Computed values

Task: estimate the r²SCAN+rVV10 result for Pb(100) on top of BaTiF₆(112̄0) (remark: this method failed a lab check: work of separation).
Answer: work of interfacial separation 0.272 J m⁻²

Q: What does r²SCAN+rVV10 give for RbNdSe₂(0001) on top of cubic GeTe(111)?
A: The work of interfacial separation is 0.548 J m⁻², the minimum interfacial distance is 3.51 Å and the interfacial dipole shift is -2.82 eV.

Task: estimate the r²SCAN+rVV10 result for BaMg₂Bi₂(0001) on top of Ba₂CaWO₆(110).
Answer: work of interfacial separation 1.21 J m⁻² and minimum interfacial distance 1.91 Å

Q: What does r²SCAN+rVV10 give for InGaSb₂(100) [zincblende (110)] on top of Cu₂GeSe₃(010)?
A: The work of interfacial separation is 0.724 J m⁻², the minimum interfacial distance is 2.44 Å and the interfacial dipole shift is -0.615 eV.

Q: What does r²SCAN+rVV10 give for Gd₃BiO₃(001) on top of WSe₂(0001)?
A: The work of interfacial separation is 0.714 J m⁻² and the minimum interfacial distance is 2.99 Å.

Task: estimate the r²SCAN+rVV10 result for Fm-3m Ir(100) on P4/nmm LaCuOS(102) (remark: this method failed a lab check: work of separation).
Answer: work of interfacial separation 2.30 J m⁻²

Task: estimate the r²SCAN+rVV10 result for Fm-3m Ir(110) on P-6m2 WC(10-10).
Answer: work of interfacial separation 5.63 J m⁻², minimum interfacial distance 1.96 Å and contact potential difference -0.566 eV

Q: What does r²SCAN+rVV10 give for P4/nmm BiOCl(001) on I41/a BaMoO4(001)?
A: The work of interfacial separation is 0.530 J m⁻², the minimum interfacial distance is 3.01 Å and the interfacial dipole shift is 0.543 eV.

Task: estimate the r²SCAN+rVV10 result for W(110) on a Li₂O(111) substrate (remark: this method failed a lab check: a work of adhesion's change between two substrates).
Answer: work of separation (WoS) 0.640 J m⁻², Wad (capped at 2γ_metal) 0.642 J m⁻² and contact angle θ 147 deg

Task: estimate the r²SCAN+rVV10 result for cubic GeTe(100) on top of SiC(100) [F4̄3m], fit 2.
Answer: work of interfacial separation 3.81 J m⁻², minimum interfacial distance 1.99 Å and interfacial dipole shift -0.0312 eV

Task: estimate the r²SCAN+rVV10 result for NaI(100) on top of Ca₂ZnN₂(001).
Answer: work of interfacial separation 0.316 J m⁻², minimum interfacial distance 2.43 Å and interfacial dipole shift 0.237 eV

Task: estimate the r²SCAN+rVV10 result for TiSi₂(010) [Cmcm] on top of Bi₂Ir₂O₇(100), fit 4.
Answer: work of interfacial separation 3.40 J m⁻², minimum interfacial distance 1.76 Å and contact potential difference -0.892 eV